* BN(0001) [P63/mmc]/Ir(111) [Fm-3m]: r2SCAN+rVV10 (remark: this method missed its lab check) out-of-plane high-frequency dielectric constant of the film 2.73